HSE06 run on Cs2ScI5 (P4/mmm), uniaxial strain ∥ [001]: -0.75% finished: computed energy gap = 3.1 eV
r²SCAN+rVV10 run on SnMoO5 (C2/c) finished: computed energy gap = 2.5 eV
MACE-MPA-0 (machine-learned potential) run on Mn2CoNi4 (Imm2) finished: bulk elastic modulus = 140 GPa
PBEsol+SOC run on Mg2Pt (I4/mcm) finished: unscreened plasma frequency = 4.6 eV, v_F,rms = 0.70 ×10⁶ m/s, density of states at the Fermi level for both spins = 0.31 per eV per atom, total e–ph coupling constant = 0.18, transport electron-phonon coupling constant = 0.18, λ_tr-weighted median phonon energy = 16 meV
r²SCAN run on LiMg2AlO4 (I-42m) finished: lowest zone-center optical phonon frequency (negative if imaginary) = 274.7 cm-1, average high-frequency dielectric constant = 2.740, directionally averaged long-wavelength refractive index = 1.655, Δn (n_e − n_o) = 0.014
PBE run on As2O5 (P212121) finished: E_form = -1.1 eV/atom; vs lab value: formation enthalpy -927.04 kJ/mol, or -1.3726 eV/atom (298 K)
r²SCAN with HSE06 band edges run on SnNb2O6 (C2/c), F_O defect, at (0.14, 0.46, 0.93), Wyckoff 8f (remark: further charges may be stable) finished: transition level ε(+1/0) measured from the VBM = 2.03 eV
r²SCAN run on amorphous Fe66Co23P11 (remark: a learned potential made the glass; some cells are partly ordered) finished: constant-volume specific heat (harmonic approximation, 100 K) = 0.243 J/(g K), constant-volume specific heat (harmonic approximation, 150 K) = 0.333 J/(g K), constant-volume specific heat (harmonic approximation, 200 K) = 0.380 J/(g K), constant-volume specific heat (harmonic approximation, 250 K) = 0.406 J/(g K), constant-volume specific heat (harmonic approximation, 300 K) = 0.422 J/(g K), constant-volume specific heat (harmonic approximation, 400 K) = 0.439 J/(g K)
r²SCAN run on FeRh6Ir (Fm-3m) finished: abs. cross section per particle volume (small sphere in water, 400–700 nm) = 7.2 μm²/μm³, abs. cross section per particle volume (small sphere in water, 700–1350 nm) = 1.7 μm²/μm³
HSE06 run on Mn5Si3-type Zr5Si3 (P63/mcm) finished: unit cell dimension a = 7.971 Å, unit cell dimension c = 5.549 Å; vs lab value: a = 7.903, c = 5.581 Å
r²SCAN run on Rh7Al3 (C2/m) finished: lightness in the CIE L*a*b* color space = 84, CIELAB a* = 0.00, color parameter b* = 0.00, chroma C* = 0.00
PBEsol run on Pb4SSe2Te (I-42m) finished: average volume per atom = 39 Å³ per atom